Simulation summary

r²SCAN with HSE06 band edges gives a Mo₃Si/CdSe (101̄0) stack (remark: this method failed a lab check: a barrier's change between two contacts on one III–V crystal; this method failed a lab check: a barrier's change between two nitrides or other such compounds on Si or Ge) a Schottky barrier Φn of -0.01 eV and a Schottky barrier Φp of 1.43 eV.

r²SCAN+rVV10 with HSE06 band edges predicts that the Y₂C (101̄4) [R3̄m]/GaSb (110) [F4̄3m] contact (remark: this method failed a lab check: a barrier's change between two metals on one substrate) has a Schottky barrier Φn of 0.268 eV and a Schottky barrier Φp of 0.347 eV.

r²SCAN+rVV10 with HSE06 band edges predicts that Pm-3m TiRe(110) on P21/c SrBiO3(10-1) (remark: this method failed a lab check: a barrier's change between two metals on one substrate) has a Schottky barrier Φn of -0.21 eV and a Schottky barrier Φp of 1.30 eV.

r²SCAN+rVV10 with HSE06 band edges gives the HfB₁₂ (110) [Fm3̄m]/ScTaO₄ (110) [P2/c] contact (remark: this method failed a lab check: a barrier's change between two metals on one substrate) a Schottky barrier Φn of 1.58 eV and a Schottky barrier Φp of 4.21 eV.

r²SCAN+rVV10 with HSE06 band edges gives the TaP (001) [I4₁md]/SnSe (010) [Cmcm] contact (remark: this method failed a lab check: a barrier's change between two metals on one substrate) a Schottky barrier Φn of -0.363 eV and a Schottky barrier Φp of 0.852 eV.

r²SCAN+rVV10 with HSE06 band edges gives the NiAl (110) [Pm3̄m]/MoS₂ (0001) [P6₃/mmc] contact (remark: this method failed a lab check: a barrier's change between two metals on one substrate) a Schottky barrier Φn of 0.63 eV and a Schottky barrier Φp of 0.82 eV.

HSE06 predicts that F_i at the Al(001)/Si(001) interface (2D concentration of 1.69×10¹⁴ atoms per cm²) (remark: another sort of site lies lower; a lone dopant may differ; an idealized interface; the same calculation in r2SCAN failed its lab check) has an electron barrier height of 0.86 eV and a Schottky barrier height for holes of 0.29 eV.

r²SCAN with HSE06 band edges gives a Bi/GaP (110) stack (remark: this method failed a lab check: a barrier's change between two contacts on one III–V crystal; this method failed a lab check: a barrier's change between two nitrides or other such compounds on Si or Ge) a Schottky barrier Φn of 1.39 eV and a Schottky barrier Φp of 0.85 eV.

r²SCAN with HSE06 band edges predicts that a PdCu₃/ZnO (101̄0) stack (remark: this method failed its lab check) has a Schottky barrier Φn of 0.51 eV and a Schottky barrier Φp of 1.99 eV.

r²SCAN+rVV10 with HSE06 band edges gives the Ni₃P (110) [I4̄]/ZnTe (110) [F4̄3m] contact (remark: this method failed a lab check: a barrier's change between two metals on one substrate) a Schottky barrier Φn of 1.08 eV and a Schottky barrier Φp of 0.96 eV.

r²SCAN with HSE06 band edges gives W on GaSb(001) (remark: this method failed a lab check: a barrier's change between two contacts on one III–V crystal; this method failed a lab check: a barrier's change between two nitrides or other such compounds on Si or Ge) a Schottky barrier Φn of 0.448 eV and a Schottky barrier Φp of 0.0898 eV.

r²SCAN+rVV10 with HSE06 band edges gives W (110) bonded to PbO (001) (litharge type) a Schottky barrier Φn of 0.60 eV.

r²SCAN with HSE06 band edges predicts that a ScPt/GaN (0001̄) stack (remark: this method failed its lab check) has a Schottky barrier Φn of 0.74 eV and a Schottky barrier Φp of 2.41 eV.

r²SCAN+rVV10 with HSE06 band edges predicts that Ni(111) on HfO2(210) (polar orthorhombic hafnia structure) has a Schottky barrier Φn of 2.65 eV. In the lab, Ni on HfO2 shows a Schottky barrier for electrons of 3.4 eV (ALD film on (100) Si, internal photoemission).

r²SCAN with HSE06 band edges predicts that a NbAl₃/diamond (111) stack (remark: this method failed its lab check) has a Schottky barrier Φn of 4.44 eV and a Schottky barrier Φp of 0.85 eV.

r²SCAN+rVV10 with HSE06 band edges gives the Ti₃Ge (101) [I4̄]/InF₃ (011̄2) [R3̄c] contact (remark: this method failed a lab check: a barrier's change between two metals on one substrate) a Schottky barrier Φn of 0.29 eV and a Schottky barrier Φp of 6.14 eV.